trigonal B14CdSbTi8 (P3m1, no. 156) / DFT (r2SCAN) / area-weighted mean surface energy from the Wulff construction: 0.75 J m⁻² / area fraction of the dominant facet family in the Wulff shape: 83 % / flatness of the equilibrium crystal habit: 10.26 / crystal elongation from the Wulff construction: 1 / sphericity (Wulff construction): 0.44
monoclinic HgRb2Se2 (C2/m, no. 12) / r²SCAN+rVV10 / area-weighted mean surface energy from the Wulff construction: 0.19 J m⁻² / area fraction of the dominant facet family in the Wulff shape: 59 % / flatness of the equilibrium crystal habit: 1.2 / crystal elongation from the Wulff construction: 1.01 / 5 nm particle formation energy: -0.909 eV/atom
Ni2HfSi (Pnma) / DFT (r2SCAN) / area-weighted mean surface energy from the Wulff construction: 2.26 J m⁻² / area fraction of the dominant facet family in the Wulff shape: 18.6 % / flatness of the equilibrium crystal habit: 1.04 / crystal elongation from the Wulff construction: 1.01 / sphericity (Wulff construction): 0.96 / 5 nm particle formation energy: -0.525 eV/atom
hexagonal Nb3O6Sc (P63/mcm, no. 193) / DFT (r2SCAN) / area-weighted mean surface energy from the Wulff construction: 1.89 J m⁻² / area fraction of the dominant facet family in the Wulff shape: 34 % / flatness of the equilibrium crystal habit: 1.17 / crystal elongation from the Wulff construction: 1 / sphericity (Wulff construction): 0.95 / 5 nm particle formation energy: -2.773 eV/atom
hexagonal CsSb9Ti8 (P-6m2, no. 187) / r²SCAN+rVV10 / area-weighted mean surface energy from the Wulff construction: 0.80 J m⁻² / area fraction of the dominant facet family in the Wulff shape: 51 % / flatness of the equilibrium crystal habit: 2.02 / crystal elongation from the Wulff construction: 1 / 5 nm particle formation energy: -0.383 eV/atom
ScSbO3 (Pnma) / DFT (r2SCAN) / area-weighted mean surface energy from the Wulff construction: 0.44 J m⁻² / area fraction of the dominant facet family in the Wulff shape: 52 % / flatness of the equilibrium crystal habit: 2.37 / crystal elongation from the Wulff construction: 1.14 / sphericity (Wulff construction): 0.79 / 5 nm particle formation energy: -2.424 eV/atom